Calculated properties

compound  symmetry  theory  result
HoNiAl  P-62m  DFT (r2SCAN)  conventional cell volume 158.7 Å³; number of atoms in the cell 9
α-Sn  Fd-3m  DFT-PBEsol  conventional cell volume (8 atoms) 277.5 Å³; volume per atom 34.69 Å³
CsTlGa₂S₄  C2/c  DFT (r2SCAN)  conventional cell volume (64 atoms) 1766 Å³
zinc-blende AlAs  F-43m  r²SCAN+D3(BJ)  conventional cell volume (Z = 4) 180.5 Å³
Sr₄In₂Au₆Sn₃Ge₅  Fmm2  optPBE-vdW  conventional cell volume (80 atoms) 1966 Å³
Sc3AlInN5  Imm2  DFT (LDA)  conventional cell volume (20 atoms) 214.1 Å³; volume per atom 10.70 Å³
lithium hydride  Fm3̄m  PET-OMAD-S (machine-learned potential)  conventional cell volume (Z = 4) 62.41 Å³
HfRh₃B  Pm3̄m  r²SCAN+rVV10  conventional cell volume (Z = 1) 68.42 Å³; volume per atom 13.68 Å³